crystal & space group & method & remark & Pugh's ratio B/G & longitudinal sound velocity [km/s] & transverse sound velocity [km/s] & mean sound velocity v_m [km/s] & Debye temperature θ_D [K] & minimal lattice thermal conductivity (k_min) [W m⁻¹ K⁻¹] \\
\hline
Ba4RhO6 & R-3c & DFT (r2SCAN) & - & 2.16 & 4.61 & 2.47 & 2.76 & 317 & 0.79 \\
Bi₄As₂Se₃ & P3̄m1, #164 & r2SCAN+rVV10 & - & 1.52 & 3.16 & 1.87 & 2.07 & 203 & 0.42 \\
TaRu2Rh & P4/mmm & DFT (r2SCAN) & metallic, and in good metals electrons carry most of the heat & 2.02 & 5.93 & 3.24 & 3.62 & 442 & 1.2 \\
C₃H₅ClN₂O & P2₁/c, #14 & r2SCAN+rVV10 & - & 2.70 & 4.01 & 1.99 & 2.24 & 308 & 0.95 \\
Ca₅Pt₂ & C2/c, #15 & DFT (r2SCAN) & metallic, and in good metals electrons carry most of the heat & 2.09 & 3.61 & 1.95 & 2.18 & 211 & 0.44 \\